At the r2SCAN+rVV10 level, the 151Eu Mössbauer spectrum of CaEu2AsBr3 [P4/mmm] shows a Eu IS vs. EuF₃ of -11.9 mm/s, a quadrupolar coupling constant at the Eu nucleus of -22.00 mm/s, a principal EFG component Vzz at the Eu site of -17.5 ×10²¹ V/m² and an electric field gradient asymmetry η at the europium nucleus of 0.08.
At the r2SCAN+rVV10 level, the 151Eu Mössbauer spectrum of Lu₂EuSe₄ [#62] shows a Eu IS vs. EuF₃ of -12.8 mm/s, a quadrupolar coupling constant at the Eu nucleus of 1.83 mm/s, a principal EFG component Vzz at the Eu site of 1.46 ×10²¹ V/m² and an electric field gradient asymmetry η at the europium nucleus of 0.75.
At the r2SCAN+rVV10 level, the 151Eu Mössbauer spectrum of EuLaTe₄ [#99] shows a Eu IS vs. EuF₃ of -9.4 mm/s, a quadrupolar coupling constant at the Eu nucleus of 5.31 mm/s, a principal EFG component Vzz at the Eu site of 4.23 ×10²¹ V/m² and an electric field gradient asymmetry η at the europium nucleus of 0.00.
At the DFT (r2SCAN) level, the 151Eu Mössbauer spectrum of EuPtIn [Pnma] shows a Eu IS vs. EuF₃ of -6.4 mm/s, a quadrupolar coupling constant at the Eu nucleus of 8.74 mm/s, a principal EFG component Vzz at the Eu site of 6.95 ×10²¹ V/m² and an electric field gradient asymmetry η at the europium nucleus of 0.05.